Computed values

crystal	space group	method	bulk modulus in the Reuss approximation at 300 K computed with a machine-learned force field [GPa]
La3Cu3As4	I-43d	a learned potential, Reuss's bound at 300 K, on a structure that the potential relaxed and DFT didn't	85.7